Within LDA, TaNb2Cr2Mo (Cmmm) (-2.4% biaxial strain in the (010) plane) is found to have a DOS within ~0.2 eV of E_F of 0.726 states/eV per atom, an energy relative to the unstrained structure of 20.51 meV per atom and a half-trace of the in-plane stress tensor (compression negative) of -9.971 GPa.

BaSO4 (Pnma) was studied in r2SCAN0, where its computed smallest direct band-gap energy E_g,dir equals 9.50 eV.

Within r2SCAN+rVV10, Ba2FeS4 (#11) is found to have a B_0 of 37 GPa.

Within r2SCAN+rVV10, C8H12Br4Se (P-1) is found to have an average electron effective mass of 2.30 m₀.

Within DD-RSH-CAM, Te on Zn's site in Zn2TeS (Cm) (site 2a at 0.23 0 0.75) is found to have a double acceptor level (-1/-2) above E_v of 1.91 eV and a double acceptor level (-1/-2) below E_c of 0.63 eV.

Within a model fitted to full electron-phonon transport (PBEsol, on bands fitted to HSE06's), BaAg2O2 (#141) is found to have a highest direction-averaged electron power factor (PF), modelled by a fit to full matrix elements of 3.2 μW/(cm K²).

Ba3CrTi2O9 (#12) was studied in r2SCAN + spin-orbit coupling, where its Cr orbital magnetic moment (spin quantization axis along [102]) equals -0.036 μB.

Within r2SCAN+U+rVV10, PuTiCl6 (#12) is found to have a magnitude of the spin contribution to the plutonium magnetic moment in the presence of SOC of 4.56 μB, a magnitude of the spin contribution to the titanium magnetic moment in the presence of SOC of 0.84 μB and a net spin magnetic moment including spin–orbit interaction of 5.86 μB per formula unit.